Simulation summary

r²SCAN gives B$_4$TiV$_3$ (Pmm2) an imaginary dielectric function ε$_2$ (interband only) at 0.5 eV of 47, an imaginary dielectric function ε$_2$ (interband only) at 0.75 eV of 44, an imaginary dielectric function ε$_2$ (interband only) at 1 eV of 38, an imaginary dielectric function ε$_2$ (interband only) at 1.25 eV of 31, an imaginary dielectric function ε$_2$ (interband only) at 1.5 eV of 26 and an imaginary dielectric function ε$_2$ (interband only) at 2 eV of 20.
r²SCAN predicts that NbW5Mo6 (Immm) has an imaginary dielectric function ε$_2$ (interband only) at 3 eV of 24 and an imaginary dielectric function ε$_2$ (interband only) at 5 eV of 24.